Computed values

Cu2AsS3 (Cmc21, No. 36)
functional: r²SCAN
unit cell volume (Z = 4): 472.3 Å³
volume per atom: 19.68 Å³

Pb2SeTe (P3m1)
functional: MACE-MPA-0 (machine-learned potential)
unit cell volume: 165.8 Å³
number of formula units Z: 1

ZrTa5C5 (C2/m, No. 12)
functional: r²SCAN
unit cell volume: 269.3 Å³
number of formula units Z: 2

YCuPdIn (F-43m, No. 216)
functional: LDA
unit cell volume (Z = 4): 281.8 Å³
volume per atom: 17.61 Å³

Hg(CN)2 (I-42d)
functional: r2SCAN+rVV10
unit cell volume (Z = 8): 784.0 Å³
volume per atom: 19.60 Å³

HgO (R3m, No. 160)
functional: r²SCAN
unit cell volume (hexagonal axes, Z = 9): 316.4 Å³

CuAg2Al3S6 (C2, No. 5)
functional: TM
unit cell volume (Z = 2): 476.7 Å³

Sn2Sb2O5 (P-3m1, No. 164)
functional: rVV10
unit cell volume (9 atoms): 149.1 Å³

Y2Cu3Al (R-3m)
functional: GGA-PBEsol
unit cell volume (hexagonal axes): 308.4 Å³
number of formula units Z: 3
volume per atom: 17.13 Å³

EuPt2 (Fd-3m, No. 227)
functional: r²SCAN
unit cell volume: 464.6 Å³
number of formula units Z: 8
volume per atom: 19.36 Å³

ZnGa2ON2 (P3m1, No. 156)
functional: r2SCAN+rVV10
unit cell volume (12 atoms): 137.2 Å³

LaFe3Ni2 (P6/mmm)
functional: r²SCAN
unit cell volume: 91.62 Å³
number of atoms in the cell: 6

CoMn4N4 (I4/m, No. 87)
functional: r²SCAN
unit cell volume: 169.9 Å³
number of formula units Z: 2
volume per atom: 9.440 Å³

GdZr6NbO16 (P1, No. 1)
functional: r²SCAN
unit cell volume: 290.4 Å³
number of formula units Z: 1
volume per atom: 12.10 Å³

NiAg2Cu4 (Cm)
functional: MACE-MPA-0 (machine-learned potential)
unit cell volume (14 atoms): 190.4 Å³

B2NSb (P3m1, No. 156)
functional: GGA-PBE
unit cell volume (4 atoms): 48.92 Å³

RhPd2Sn (P4/mmm, No. 123)
functional: r²SCAN
unit cell volume (Z = 1): 62.81 Å³
volume per atom: 15.70 Å³

Zn2GaO2N (P63mc, No. 186)
functional: HSE
unit cell volume (12 atoms): 140.6 Å³

LaFCl2 (R3m, No. 160)
functional: HSE06+D3
unit cell volume (hexagonal axes, Z = 3): 293.7 Å³
volume per atom: 24.47 Å³

Sc2RuIr (Cmmm, No. 65)
functional: r²SCAN
unit cell volume (8 atoms): 131.0 Å³

VSi (Pnma, No. 62)
functional: GGA-PBEsol
unit cell volume: 102.8 Å³
number of atoms in the cell: 8

Fe2Ga3 (P-3m1, No. 164)
functional: GGA-PBEsol
unit cell volume (5 atoms): 70.78 Å³
volume per atom: 14.16 Å³

Sr2Ca6Ir (Fm-3m)
functional: r²SCAN
unit cell volume: 1498 Å³
number of atoms in the cell: 36

GdRu6P4 (P-6m2)
functional: r²SCAN
unit cell volume: 153.9 Å³
number of atoms in the cell: 11
volume per atom: 13.99 Å³

TiOCl (Pmmn, No. 59)
functional: PBE+D3(BJ)
unit cell volume (Z = 2): 95.82 Å³
volume per atom: 15.97 Å³

Hf3Se4Te2 (C2/m, No. 12)
functional: optPBE-vdW
unit cell volume: 513.3 Å³
number of formula units Z: 2
volume per atom: 28.52 Å³

Zr6Ni2Li3CuAl6 (P-6)
functional: r²SCAN
unit cell volume: 301.5 Å³
number of atoms in the cell: 18
volume per atom: 16.75 Å³

MnHfSi (P63/mmc, No. 194)
functional: MACE-MPA-0 (machine-learned potential)
unit cell volume: 92.49 Å³
number of atoms in the cell: 6

La2Pt3AuZn4 (P-4m2, No. 115)
functional: r²SCAN
unit cell volume (Z = 1): 195.8 Å³
volume per atom: 19.58 Å³

V3BC2 (Cmcm)
functional: r²SCAN
unit cell volume: 216.5 Å³
number of atoms in the cell: 24

ScMnNi4 (F-43m)
functional: rMS-RPBEl
unit cell volume: 307.7 Å³
number of formula units Z: 4

V2CSi (Pmn21, No. 31)
functional: MACE-MPA-0 (machine-learned potential)
unit cell volume (Z = 2): 93.05 Å³